First-principles data

According to r2SCAN+rVV10, CuK₂P (space group No. 63) (at 300 K) has a lattice thermal conductivity (a) of 2.0 W/(m K), a lattice thermal conductivity (b) of 1.8 W/(m K) and a lattice thermal conductivity (c) of 2.3 W/(m K). At the DFT (r2SCAN) level, CaHfO3 (space group R-3) (at 300 K) shows a lattice thermal conductivity of 10 W/(m K), an isotopically pure lattice thermal conductivity of 10 W/(m K), a lattice thermal conductivity in 100 nm grains of 5.4 W/(m K), a lattice thermal diffusivity of 4.1 mm²/s, an isochoric heat capacity of 2.42 MJ/(m³ K) and a heat capacity weighted anharmonic linewidth percent of frequency of 1.7. At the DFT (r2SCAN) level, Ca₂CdO₆Te (space group No. 14) (at 300 K) shows a lattice thermal conductivity of 2.4 W/(m K), an isotopically pure lattice thermal conductivity of 2.5 W/(m K), a lattice thermal conductivity in 100 nm grains of 2.0 W/(m K), a lattice thermal diffusivity of 0.96 mm²/s, an isochoric heat capacity of 2.55 MJ/(m³ K) and a heat capacity weighted anharmonic linewidth percent of frequency of 3.7. According to DFT (r2SCAN), Ca₃N₇P₃ (space group No. 13) (at 300 K) has a lattice thermal conductivity of 1.9 W/(m K), an isotopically pure lattice thermal conductivity of 1.9 W/(m K), a lattice thermal conductivity in 100 nm grains of 1.8 W/(m K), a lattice thermal diffusivity of 0.86 mm²/s, an isochoric heat capacity of 2.17 MJ/(m³ K) and a heat capacity weighted anharmonic linewidth percent of frequency of 6.5. At the DFT (r2SCAN) level, AlCa₃P₃ (space group No. 62) (at 600 K) shows a lattice thermal conductivity of 1.7 W/(m K), an isotopically pure lattice thermal conductivity of 1.8 W/(m K), a lattice thermal conductivity in 100 nm grains of 1.5 W/(m K), a lattice thermal diffusivity of 0.99 mm²/s, an isochoric heat capacity of 1.77 MJ/(m³ K) and a heat capacity weighted anharmonic linewidth percent of frequency of 2.9. According to DFT (r2SCAN), O₅SiSnSr (space group No. 15) (at 300 K) has a lattice thermal conductivity of 2.9 W/(m K), an isotopically pure lattice thermal conductivity of 3.0 W/(m K), a lattice thermal conductivity in 100 nm grains of 2.3 W/(m K), a lattice thermal diffusivity of 1.3 mm²/s, an isochoric heat capacity of 2.29 MJ/(m³ K) and a heat capacity weighted anharmonic linewidth percent of frequency of 3.0. At the DFT (r2SCAN) level, Na3FeS3 (space group P21/c) (at 300 K) shows a lattice thermal conductivity (a) of 0.87 W/(m K), a lattice thermal conductivity (b) of 0.91 W/(m K) and a lattice thermal conductivity (c) of 0.83 W/(m K). At the DFT (r2SCAN) level, Ag₂SSe₃Y₂ (space group No. 8) (at 300 K) shows a lattice thermal conductivity (a) of 1.5 W/(m K), a lattice thermal conductivity (b) of 1.5 W/(m K) and a lattice thermal conductivity (c) of 1.4 W/(m K). According to DFT (r2SCAN), Mg₂P₃Sr₂ (space group No. 12) (at 600 K) has a lattice thermal conductivity (a) of 1.4 W/(m K), a lattice thermal conductivity (b) of 2.2 W/(m K) and a lattice thermal conductivity (c) of 1.5 W/(m K). According to DFT (r2SCAN), AgTaTeO6 (space group P-31c) (at 600 K) has a lattice thermal conductivity of 1.2 W/(m K), an isotopically pure lattice thermal conductivity of 1.2 W/(m K), a lattice thermal conductivity in 100 nm grains of 1.2 W/(m K), a lattice thermal diffusivity of 0.44 mm²/s, an isochoric heat capacity of 2.78 MJ/(m³ K) and a heat capacity weighted anharmonic linewidth percent of frequency of 6.9. At the DFT (r2SCAN) level, AlGaO₃ (space group No. 155) (at 300 K) shows a lattice thermal conductivity of 15 W/(m K), an isotopically pure lattice thermal conductivity of 15 W/(m K), a lattice thermal conductivity in 100 nm grains of 8.4 W/(m K), a lattice thermal diffusivity of 4.7 mm²/s, an isochoric heat capacity of 3.15 MJ/(m³ K) and a heat capacity weighted anharmonic linewidth percent of frequency of 1.3. When BP (cubic, F-43m) is measured, the thermal conductivity is 500 W/(m K) (298 K). According to DFT (r2SCAN), wurtzite BP (space group P63mc) (at 300 K) has a lattice thermal conductivity of 400 W/(m K), an isotopically pure lattice thermal conductivity of 440 W/(m K), a lattice thermal conductivity in 100 nm grains of 93 W/(m K), a lattice thermal diffusivity of 190 mm²/s, an isochoric heat capacity of 2.07 MJ/(m³ K) and a heat capacity weighted anharmonic linewidth percent of frequency of 0.15. At the r2SCAN+rVV10 level, CdIn₄P₄Se (space group No. 160) (at 600 K) shows a lattice thermal conductivity of 5.1 W/(m K), an isotopically pure lattice thermal conductivity of 5.2 W/(m K), a lattice thermal conductivity in 100 nm grains of 3.1 W/(m K), a lattice thermal diffusivity of 3.3 mm²/s, an isochoric heat capacity of 1.56 MJ/(m³ K) and a heat capacity weighted anharmonic linewidth percent of frequency of 2.1. According to DFT (r2SCAN), Cu₂HO₅P (space group No. 14) (at 300 K) has a lattice thermal conductivity (c) of 1.4 W/(m K). According to DFT (r2SCAN), Ca3TaN3 (space group Cmcm) (at 600 K) has a lattice thermal conductivity (a) of 2.4 W/(m K), a lattice thermal conductivity (b) of 2.8 W/(m K) and a lattice thermal conductivity (c) of 3.2 W/(m K). According to DFT (r2SCAN), chalcopyrite BeSiN2 (space group I-42d) (at 600 K) has a lattice thermal conductivity of 69 W/(m K), an isotopically pure lattice thermal conductivity of 70 W/(m K), a lattice thermal conductivity in 100 nm grains of 43 W/(m K), a lattice thermal diffusivity of 17 mm²/s, an isochoric heat capacity of 4.07 MJ/(m³ K) and a heat capacity weighted anharmonic linewidth percent of frequency of 0.46. At the r2SCAN+rVV10 level, FeMnNiS₃ (space group No. 11) (at 300 K) (remark: metallic, and in good metals electrons carry most of the heat; the lattice part leaves out scattering by electrons, so may be too high) shows a lattice thermal conductivity (a) of 2.5 W/(m K), a lattice thermal conductivity (b) of 3.9 W/(m K) and a lattice thermal conductivity (c) of 3.4 W/(m K). At the DFT (r2SCAN) level, IrLuO₆Sr₂ (space group No. 14) (at 300 K) shows a lattice thermal conductivity of 3.9 W/(m K), an isotopically pure lattice thermal conductivity of 3.9 W/(m K), a lattice thermal conductivity in 100 nm grains of 2.9 W/(m K), a lattice thermal diffusivity of 1.5 mm²/s, an isochoric heat capacity of 2.55 MJ/(m³ K) and a heat capacity weighted anharmonic linewidth percent of frequency of 2.4. At the r2SCAN+rVV10 level, 2H-Br₂La (at 600 K) shows a lattice thermal conductivity (a) of 2.9 W/(m K), a lattice thermal conductivity (b) of 2.9 W/(m K) and a lattice thermal conductivity (c) of 0.44 W/(m K). According to DFT (r2SCAN), BaSi6ON8 (space group Imm2) (at 600 K) has a lattice thermal conductivity (a) of 6.7 W/(m K), a lattice thermal conductivity (b) of 6.5 W/(m K) and a lattice thermal conductivity (c) of 8.9 W/(m K). At the r2SCAN+rVV10 level, BeTe₄Zn₃ (space group No. 215) (at 600 K) shows a lattice thermal conductivity of 7.1 W/(m K), an isotopically pure lattice thermal conductivity of 7.3 W/(m K), a lattice thermal conductivity in 100 nm grains of 3.7 W/(m K), a lattice thermal diffusivity of 4.7 mm²/s, an isochoric heat capacity of 1.53 MJ/(m³ K) and a heat capacity weighted anharmonic linewidth percent of frequency of 2.1. According to DFT (r2SCAN), SrRuIrO6 (space group P312) (at 600 K) has a lattice thermal conductivity (a) of 3.5 W/(m K), a lattice thermal conductivity (b) of 3.5 W/(m K) and a lattice thermal conductivity (c) of 1.7 W/(m K). According to DFT (r2SCAN), AsCdGeP (space group No. 24) (at 300 K) has a lattice thermal conductivity of 8.3 W/(m K), an isotopically pure lattice thermal conductivity of 8.4 W/(m K), a lattice thermal conductivity in 100 nm grains of 3.2 W/(m K), a lattice thermal diffusivity of 5.2 mm²/s, an isochoric heat capacity of 1.60 MJ/(m³ K) and a heat capacity weighted anharmonic linewidth percent of frequency of 1.0. At the r2SCAN+U level, CaMnP2O7 (space group P-1) (at 300 K) shows a lattice thermal conductivity (a) of 1.9 W/(m K), a lattice thermal conductivity (b) of 2.5 W/(m K) and a lattice thermal conductivity (c) of 2.4 W/(m K). At the DFT (r2SCAN) level, CdMg₅O₆ (space group No. 12) (at 300 K) shows a lattice thermal conductivity (a) of 9.4 W/(m K), a lattice thermal conductivity (b) of 8.2 W/(m K) and a lattice thermal conductivity (c) of 10 W/(m K). At the r2SCAN+rVV10 level, Cr₂MnSe₆ (space group No. 12) (at 300 K) (remark: metallic, and in good metals electrons carry most of the heat; the lattice part leaves out scattering by electrons, so may be too high) shows a lattice thermal conductivity (a) of 3.4 W/(m K), a lattice thermal conductivity (b) of 10 W/(m K) and a lattice thermal conductivity (c) of 4.9 W/(m K). According to r2SCAN+U, Cr₂O₅V (space group No. 141) (at 300 K) has a lattice thermal conductivity of 15 W/(m K), an isotopically pure lattice thermal conductivity of 15 W/(m K), a lattice thermal conductivity in 100 nm grains of 10 W/(m K), a lattice thermal diffusivity of 6.1 mm²/s, an isochoric heat capacity of 2.53 MJ/(m³ K) and a heat capacity weighted anharmonic linewidth percent of frequency of 1.4. According to r2SCAN+U, La2CoGeO6 (space group P21/c) (at 600 K) has a lattice thermal conductivity (a) of 2.7 W/(m K), a lattice thermal conductivity (b) of 2.2 W/(m K) and a lattice thermal conductivity (c) of 2.4 W/(m K). According to r2SCAN+rVV10, Mo₂O₈Zr (space group No. 12) (at 300 K) has a lattice thermal conductivity of 2.1 W/(m K), an isotopically pure lattice thermal conductivity of 2.1 W/(m K), a lattice thermal conductivity in 100 nm grains of 1.9 W/(m K), a lattice thermal diffusivity of 0.99 mm²/s, an isochoric heat capacity of 2.16 MJ/(m³ K) and a heat capacity weighted anharmonic linewidth percent of frequency of 5.0. According to DFT (r2SCAN), Ba₂O₆VY (space group No. 225) (at 300 K) has a lattice thermal conductivity of 4.2 W/(m K), an isotopically pure lattice thermal conductivity of 4.2 W/(m K), a lattice thermal conductivity in 100 nm grains of 3.5 W/(m K), a lattice thermal diffusivity of 1.7 mm²/s, an isochoric heat capacity of 2.45 MJ/(m³ K) and a heat capacity weighted anharmonic linewidth percent of frequency of 4.3. According to DFT (r2SCAN), Ca2InNbO6 (space group P21/c) (at 600 K) has a lattice thermal conductivity of 2.6 W/(m K), an isotopically pure lattice thermal conductivity of 2.6 W/(m K), a lattice thermal conductivity in 100 nm grains of 2.3 W/(m K), a lattice thermal diffusivity of 0.83 mm²/s, an isochoric heat capacity of 3.11 MJ/(m³ K) and a heat capacity weighted anharmonic linewidth percent of frequency of 6.2. According to r2SCAN+U, FeMg₃₀MnO₃₂ (space group No. 47) (at 300 K) has a lattice thermal conductivity of 27 W/(m K), an isotopically pure lattice thermal conductivity of 28 W/(m K), a lattice thermal conductivity in 100 nm grains of 12 W/(m K), a lattice thermal diffusivity of 8.2 mm²/s, an isochoric heat capacity of 3.29 MJ/(m³ K) and a heat capacity weighted anharmonic linewidth percent of frequency of 0.86.